Formula	Symmetry	Functional	Result
ScSrTe$_{4}$Y	P2/m, monoclinic	r²SCAN+rVV10	⟨q$_{Bader}$⟩(Sr) 1.48 e; ⟨q$_{Bader}$⟩(Y) 1.85 e; ⟨q$_{Bader}$⟩(Sc) 1.72 e; ⟨q$_{Bader}$⟩(Te) -1.26 e
Ba$_{3}$HN$_{3}$Si	Cmce, orthorhombic	r²SCAN	⟨q$_{Bader}$⟩(Ba) 1.37 e; ⟨q$_{Bader}$⟩(Si) 3.10 e; ⟨q$_{Bader}$⟩(N) -2.15 e; ⟨q$_{Bader}$⟩(H) -0.74 e
In$_{4}$LaSr	F-43m, cubic	r²SCAN	⟨q$_{Bader}$⟩(Sr) 1.25 e; ⟨q$_{Bader}$⟩(La) 1.22 e; ⟨q$_{Bader}$⟩(In) -0.62 e
As$_{2}$HfMn	P-6m2, hexagonal	r²SCAN	⟨q$_{Bader}$⟩(Hf) 1.71 e; ⟨q$_{Bader}$⟩(Mn) 0.95 e; ⟨q$_{Bader}$⟩(As) -1.33 e
C10H12N2O4Zn	P2/c	r²SCAN+rVV10	⟨q$_{Bader}$⟩(N) -1.17 e; ⟨q$_{Bader}$⟩(H) 0.19 e; ⟨q$_{Bader}$⟩(Zn) 1.28 e; ⟨q$_{Bader}$⟩(C) 0.39 e; ⟨q$_{Bader}$⟩(O) -1.26 e
Ge$_{4}$Sc$_{2}$W$_{3}$	P2$_{1}$/c, monoclinic	r²SCAN	⟨q$_{Bader}$⟩(Sc) 1.52 e; ⟨q$_{Bader}$⟩(W) 0.22 e; ⟨q$_{Bader}$⟩(Ge) -0.92 e
La2Pt2Zn3	C2/m	r²SCAN	⟨q$_{Bader}$⟩(La) 1.44 e; ⟨q$_{Bader}$⟩(Pt) -1.43 e; ⟨q$_{Bader}$⟩(Zn) -0.01 e
ilmenite O$_{3}$SnZn	-	r²SCAN	⟨q$_{Bader}$⟩(Zn) 1.38 e; ⟨q$_{Bader}$⟩(Sn) 2.53 e; ⟨q$_{Bader}$⟩(O) -1.30 e